First-principles data

CaPdP2O7 (Imma), O vacancy, site 16j at 0.22 0.14 0.44, in the growth that favours it most by r²SCAN with HSE06 band edges (remark: further charges may be stable) -> formation energy in the 0 charge state with the Fermi level at the valence band maximum 2.20 eV
tellurium (R-3, no. 148), O at a substitutional site, optimal growth conditions for forming the defect by r²SCAN+rVV10 with HSE06 band edges (remark: further charges may be stable) -> formation energy in the 0 charge state with the Fermi level at the valence band maximum 1.26 eV, formation energy in the -2 charge state with the Fermi level at the valence band maximum 2.39 eV
orthorhombic dicalcium silicide, Pr-on-Ca substitution, 4c site (0.15, 0.25, 0.58), most favorable growth conditions for this defect by r²SCAN with HSE06 band edges (remark: further charges may be stable) -> formation energy in the +1 charge state with the Fermi level at the valence band maximum -0.20 eV, formation energy in the 0 charge state with the Fermi level at the valence band maximum 0.51 eV
pyrite-type MgSe2, S-on-Se substitution, optimal growth conditions for forming the defect by r²SCAN with HSE06 band edges -> formation energy in the 0 charge state with the Fermi level at the valence band maximum 0.30 eV, formation energy in the -1 charge state with the Fermi level at the valence band maximum 2.43 eV, formation energy in the -2 charge state with the Fermi level at the valence band maximum 4.83 eV
SnTiO4 (Cm, no. 8), Al-on-Ti substitution, at (0, 0, 0) on Wyckoff site 2a, growth optimized to form this defect by r²SCAN with HSE06 band edges -> formation energy in the +1 charge state with the Fermi level at the valence band maximum 0.92 eV, formation energy in the -1 charge state with the Fermi level at the valence band maximum 2.14 eV
chalcopyrite silver aluminum ditelluride, missing Te atom, optimal growth conditions for forming the defect by r²SCAN+rVV10 with HSE06 band edges -> formation energy in the +2 charge state with the Fermi level at the valence band maximum 1.64 eV, formation energy in the +1 charge state with the Fermi level at the valence band maximum 2.53 eV, formation energy in the 0 charge state with the Fermi level at the valence band maximum 2.18 eV, formation energy in the -1 charge state with the Fermi level at the valence band maximum 3.26 eV, formation energy in the -2 charge state with the Fermi level at the valence band maximum 4.84 eV, formation energy in the -3 charge state with the Fermi level at the valence band maximum 7.49 eV
zinc tantalate (Pbcn, no. 60), missing Ta atom, 4c site (0, 0.78, 0.25), most favorable growth conditions for this defect by r²SCAN with HSE06 band edges -> formation energy in the -5 charge state with the Fermi level at the valence band maximum 15.82 eV
ZnMg3O4 (Pm-3m, no. 221), Mg self-interstitial, optimal growth conditions for forming the defect by r²SCAN with HSE06 band edges (remark: further charges may be stable) -> formation energy in the +2 charge state with the Fermi level at the valence band maximum 1.92 eV
Sr3O5C (I4/mcm, no. 140), missing O atom, 16l site at (0.12, 0.62, 0.33), under the defect's most favorable growth conditions by r²SCAN with HSE06 band edges (remark: further charges may be stable) -> formation energy in the +2 charge state with the Fermi level at the valence band maximum -4.31 eV, formation energy in the +1 charge state with the Fermi level at the valence band maximum -0.93 eV, formation energy in the 0 charge state with the Fermi level at the valence band maximum 2.26 eV, formation energy in the -1 charge state with the Fermi level at the valence band maximum 8.03 eV, formation energy in the -2 charge state with the Fermi level at the valence band maximum 14.76 eV
CaFe2O4-type Co2CaO4, N-on-O substitution, 4c site (0.08, 0.25, 0.57), most favorable growth conditions for this defect by r²SCAN with HSE06 band edges -> formation energy in the -1 charge state with the Fermi level at the valence band maximum 4.93 eV
SnCu4P10 (R3m, no. 160), H at an interstitial site, optimal growth conditions for forming the defect by r²SCAN with HSE06 band edges -> formation energy in the +1 charge state with the Fermi level at the valence band maximum 0.66 eV, formation energy in the 0 charge state with the Fermi level at the valence band maximum 1.43 eV, formation energy in the -1 charge state with the Fermi level at the valence band maximum 2.37 eV
GeSiSe3 (C2/m, no. 12), Se on the Si site, optimal growth conditions for forming the defect by r²SCAN+rVV10 with HSE06 band edges (remark: further charges may be stable) -> formation energy in the 0 charge state with the Fermi level at the valence band maximum 2.51 eV, formation energy in the -1 charge state with the Fermi level at the valence band maximum 2.96 eV, formation energy in the -2 charge state with the Fermi level at the valence band maximum 3.67 eV
GaIn2F5 (C2/c, no. 15), O-on-F substitution, at (0, 0.84, 0.25), Wyckoff 4e, for the growth condition that minimizes the defect's E_f by r²SCAN+rVV10 with HSE06 band edges -> formation energy in the +1 charge state with the Fermi level at the valence band maximum -0.09 eV, formation energy in the 0 charge state with the Fermi level at the valence band maximum 0.89 eV, formation energy in the -1 charge state with the Fermi level at the valence band maximum 1.72 eV
Zn2GeSiP4 (I-4), C on P's site, in the growth that favours it most by r²SCAN with HSE06 band edges -> formation energy in the 0 charge state with the Fermi level at the valence band maximum 2.69 eV, formation energy in the -1 charge state with the Fermi level at the valence band maximum 2.73 eV
Cd2BiAg3O6 (C2/m, no. 12), In-on-Cd substitution, equilibrated with the crystal's decomposition phases by r²SCAN with HSE06 band edges (remark: further charges may be stable) -> formation energy in the -1 charge state with the Fermi level at the valence band maximum 1.05 eV
MoHoB4 (Pbam, no. 55), Al-on-B substitution, 4h position, fractional coordinates 0.21, 0.81, 0.5, optimal growth conditions for forming this defect by r²SCAN with HSE06 band edges -> formation energy in the +2 charge state with the Fermi level at the valence band maximum 3.25 eV, formation energy in the +1 charge state with the Fermi level at the valence band maximum 2.68 eV, formation energy in the 0 charge state with the Fermi level at the valence band maximum 2.35 eV
strontium imide (Pnma, no. 62), O-on-N substitution, optimal growth conditions for forming the defect by r²SCAN with HSE06 band edges -> formation energy in the -1 charge state with the Fermi level at the valence band maximum 3.67 eV
Sn2Ag3Si3P6 (I-43m, no. 217), Ge-on-P substitution, optimal growth conditions for forming the defect by r²SCAN with HSE06 band edges -> formation energy in the 0 charge state with the Fermi level at the valence band maximum 0.15 eV, formation energy in the -1 charge state with the Fermi level at the valence band maximum 0.18 eV
AlHg2AgTe4 (I-42m, no. 121), Hg on the Al site, optimal growth conditions for forming the defect by r²SCAN+rVV10 with HSE06 band edges -> formation energy in the 0 charge state with the Fermi level at the valence band maximum 0.71 eV, formation energy in the -1 charge state with the Fermi level at the valence band maximum 0.84 eV
kesterite ZnAg2SiSe4, missing Si atom, optimal growth conditions for forming the defect by r²SCAN with HSE06 band edges (remark: further charges may be stable) -> formation energy in the -4 charge state with the Fermi level at the valence band maximum 8.52 eV
SnAg2TeS2 (Imm2, no. 44), F-on-Te substitution, optimal growth conditions for forming the defect by r²SCAN+rVV10 with HSE06 band edges -> formation energy in the +1 charge state with the Fermi level at the valence band maximum 0.84 eV, formation energy in the 0 charge state with the Fermi level at the valence band maximum 1.28 eV, formation energy in the -1 charge state with the Fermi level at the valence band maximum 1.83 eV
lanthanum fluoroselenide (P6_3/mmc, no. 194), F self-interstitial, optimal growth conditions for forming the defect by r²SCAN with HSE06 band edges -> formation energy in the +1 charge state with the Fermi level at the valence band maximum 2.23 eV, formation energy in the 0 charge state with the Fermi level at the valence band maximum 2.79 eV, formation energy in the -1 charge state with the Fermi level at the valence band maximum 3.71 eV
tetragonal yttrium orthotantalate (I4_1/a, no. 88), F-on-O substitution, optimal growth conditions for forming the defect by r²SCAN with HSE06 band edges -> formation energy in the +1 charge state with the Fermi level at the valence band maximum -3.33 eV, formation energy in the 0 charge state with the Fermi level at the valence band maximum 1.59 eV
NbMg2N3 (C2/c, no. 15), missing Nb atom, optimal growth conditions for forming the defect by r²SCAN with HSE06 band edges (remark: further charges may be stable) -> formation energy in the +3 charge state with the Fermi level at the valence band maximum 3.08 eV, formation energy in the +2 charge state with the Fermi level at the valence band maximum 4.78 eV, formation energy in the +1 charge state with the Fermi level at the valence band maximum 4.85 eV, formation energy in the -2 charge state with the Fermi level at the valence band maximum 10.41 eV, formation energy in the -3 charge state with the Fermi level at the valence band maximum 11.30 eV, formation energy in the -4 charge state with the Fermi level at the valence band maximum 12.58 eV
BeMgSi2P4 (I-4, no. 82), Si on the Be site, optimal growth conditions for forming the defect by r²SCAN with HSE06 band edges (remark: further charges may be stable) -> formation energy in the +2 charge state with the Fermi level at the valence band maximum -1.79 eV, formation energy in the +1 charge state with the Fermi level at the valence band maximum -0.42 eV, formation energy in the 0 charge state with the Fermi level at the valence band maximum 1.42 eV
Ag5(PO4)Se (P4/nmm), interstitial Ag, in the growth that favours it most by r²SCAN with HSE06 band edges -> formation energy in the +1 charge state with the Fermi level at the valence band maximum -0.45 eV, formation energy in the 0 charge state with the Fermi level at the valence band maximum 0.88 eV
Na2Se3 (Pnma), N on Se's site, site 4c at 0.38 0.25 0.2, in the growth that favours it most by r²SCAN with HSE06 band edges (remark: further charges may be stable) -> formation energy in the 0 charge state with the Fermi level at the valence band maximum 3.47 eV, formation energy in the -1 charge state with the Fermi level at the valence band maximum 4.50 eV
Dy3AgGeS7 (P63), Fe on Dy's site, in the growth that favours it most by r²SCAN with HSE06 band edges -> formation energy in the -3 charge state with the Fermi level at the valence band maximum 8.21 eV
ZnCd2MgO4 (Imma, no. 74), missing Cd atom, at (0, 0, 0) on Wyckoff site 4a, growth optimized to form this defect by r²SCAN with HSE06 band edges -> formation energy in the +2 charge state with the Fermi level at the valence band maximum 2.56 eV, formation energy in the -1 charge state with the Fermi level at the valence band maximum 3.47 eV, formation energy in the -2 charge state with the Fermi level at the valence band maximum 4.02 eV
gallium(III) antimonide, Mg-on-Ga substitution, optimal growth conditions for forming the defect by r²SCAN+rVV10 with HSE06 band edges -> formation energy in the 0 charge state with the Fermi level at the valence band maximum 0.78 eV, formation energy in the -1 charge state with the Fermi level at the valence band maximum 0.80 eV
kesterite copper magnesium tin selenide, Al-on-Mg substitution, optimal growth conditions for forming the defect by r²SCAN with HSE06 band edges -> formation energy in the +1 charge state with the Fermi level at the valence band maximum -0.38 eV, formation energy in the 0 charge state with the Fermi level at the valence band maximum 0.58 eV
GaMg2AgS4 (I-42m, no. 121), missing S atom, optimal growth conditions for forming the defect by r²SCAN with HSE06 band edges -> formation energy in the +2 charge state with the Fermi level at the valence band maximum 0.04 eV, formation energy in the +1 charge state with the Fermi level at the valence band maximum 1.79 eV, formation energy in the 0 charge state with the Fermi level at the valence band maximum 2.49 eV, formation energy in the -1 charge state with the Fermi level at the valence band maximum 5.54 eV, formation energy in the -2 charge state with the Fermi level at the valence band maximum 9.17 eV